Simulation summary

[r²SCAN] Ba8Cu2Ag (space group C2/m): unit cell volume = 1145 Å³, number of formula units Z = 2
[GGA-PBEsol] hexagonal AuGaSc (space group #187): unit cell volume = 107.4 Å³, number of formula units Z = 2
[r²SCAN] monoclinic Tl2CrO4 (dithallium chromate) (space group #12): unit-cell volume (Z = 8) = 997.9 Å³
[MACE-MPA-0 (machine-learned potential)] orthorhombic As2Li2Ni (space group #63): unit cell volume = 341.5 Å³, number of atoms in the cell = 20
[SevenNet-0+D3(BJ) (machine-learned potential)] Cs3SF (space group Pm-3m): unit-cell volume = 175.5 Å³, number of atoms in the cell = 5
[GGA-PBEsol] orthorhombic NiRu5W2 (space group #38): unit cell volume (Z = 2) = 216.2 Å³, volume per atom = 13.51 Å³
[PET-MAD-S 1.6 (machine-learned potential)] rhombohedral CoPdSi4 (space group #166): unit-cell volume (hexagonal axes, 36 atoms) = 509.2 Å³
[r2SCAN+rVV10] tetragonal ordered CoGa0.5Al0.5 (space group #123): volume of the conventional unit cell (4 atoms) = 45.11 Å³, volume per atom = 11.28 Å³
[r²SCAN] orthorhombic yttrium(III) fluoride (space group #62): unit-cell volume (16 atoms) = 191.5 Å³, volume per atom = 11.97 Å³
[GGA-PBE] IrPtNi2Si4 (space group Pm): conventional cell volume (Z = 1) = 109.3 Å³
[MACE-MPA-0 (machine-learned potential)] monoclinic CdS3Se3Sn3Zn2 (space group #8): volume of the unit cell (Z = 2) = 672.9 Å³, volume per atom = 28.04 Å³
[PET-OMat-S (machine-learned potential)] orthorhombic Au3CoNi3 (space group #44): unit-cell volume (Z = 2) = 195.3 Å³
[SG4] rhombohedral Au2Cu2SbSn (space group #160): volume of the conventional unit cell (hexagonal axes) = 351.2 Å³, number of atoms in the cell = 18
[r2SCAN+U] V4O7F5 (space group P1): unit cell volume (Z = 1) = 200.5 Å³
[GGA-PBEsol] monoclinic AlCu4In3O8 (space group #10): unit cell volume (16 atoms) = 203.5 Å³
[MACE-MPA-0 (machine-learned potential)] zincblende barium monosulfide: cell volume = 345.0 Å³, number of atoms in the cell = 8